First-principles data

## TaNi2Te3 in P21/m
r2SCAN+rVV10 results
energy above hull: 2 meV/atom
cohesive energy: 4.66 eV/atom
states at Fermi level: 0.38 per eV per atom
unenhanced Sommerfeld coefficient: 5.28 mJ/(mol K²)
density: 8.28 g/cm³
formation energy with spin-orbit coupling: -0.374 eV/atom

## Ba7Nb(BO3)6 in R-3
DFT (r2SCAN) results
vibrational entropy (50 K): 83 J/(mol K)
vibrational entropy (100 K): 237 J/(mol K)
vibrational entropy (200 K): 506 J/(mol K)
vibrational entropy (298 K): 710 J/(mol K)
vibrational entropy (600 K): 1152 J/(mol K)
vibrational entropy (1000 K): 1526 J/(mol K)

## intermetallic TiNiRhSn in #119
DFT (r2SCAN) results
energy above hull: 68 meV/atom
cohesive energy: 5.08 eV/atom
states at Fermi level: 0.19 per eV per atom
unenhanced Sommerfeld coefficient: 1.76 mJ/(mol K²)
density: 9.12 g/cm³
formation energy with spin-orbit coupling: -0.563 eV/atom

## PdBr3 in C2/m, sheet, 2 layers
PBEsol+DMFT results
electronic heat capacity coefficient γ: 3.700 mJ/(mol K²)